Simulation summary

At the DFT-r2SCAN level, Ca3Au4Al2 [C2/m] shows an energy above the hull (EAH) of 6 meV/atom, a crystal binding energy relative to isolated atoms of 3.78 eV/atom, a N(EF) of 0.50 per eV per atom, a bare Sommerfeld coefficient of 10.62 mJ/(mol K²), a calculated density of 8.02 g/cc and a formation energy E_f calculated with spin–orbit coupling (SOC) of -0.790 eV/atom.